Ti-Nb compound Ti3Nb [P63/mmc] / r²SCAN / abs. cross section per particle volume (small sphere in water, 400–700 nm): 12 μm²/μm³ / abs. cross section per particle volume (small sphere in water, 700–1350 nm): 3.4 μm²/μm³
CsNbCl6 [R-3] / GGA-PBEsol (remark: without LO-TO splitting) / ω_max(Γ): 360 cm⁻¹
yttrium silver silicide (Y3Ag4Si4) [Immm] / r²SCAN / shear modulus: 63.4 GPa / Young's modulus of elasticity: 157 GPa / Poisson ratio (ν): 0.24 / density ρ: 6.36 g cm⁻³ / bulk modulus under hydrostatic loading: 102 GPa / elastic anisotropy index Aᵁ: 0.11
melt-quenched amorphous MgO/P2O5/K2O-doped SiO2 (8.7 mol% MgO, 6 mol% P2O5 and 3.3 mol% K2O) / r²SCAN+rVV10 (remark: a learned potential made the glass; this method failed its lab check; its conductivities tend to be low) / Allen–Feldman κ at 600 K: 0.995 W/(m·K)
tantalum chromium sulfide (Ta2CrS6) [C2/m] / HSEsol / net magnetic moment μ: 0.31 μ_B/atom
barium bismuth indium selenide (Ba2BiInSe5) [Cmc21], n-type carriers / HSE06 + spin-orbit coupling / (S²σ/τ)_max at T = 300 K: 8.1 ×10¹⁰ W/(m K² s) / (S²σ/τ)_max at T = 600 K: 16 ×10¹⁰ W/(m K² s) / (S²σ/τ)_max at T = 900 K: 22 ×10¹⁰ W/(m K² s)
VWP2 [Pmc21] / PET-MAD-S 1.6 (machine-learned potential) / VRH shear modulus G: 120.4 GPa / VRH-averaged elastic modulus E: 292.6 GPa / polycrystalline Poisson's ratio ν (Hill average): 0.215 / polycrystalline longitudinal sound velocity: 6.121 km/s / polycrystalline transverse sound velocity: 3.689 km/s / Debye temperature Θ_D from the average sound velocity: 504.8 K
GdSH [P-6m2] / SCAN+rVV10 / electron band mass: 0.37 mₑ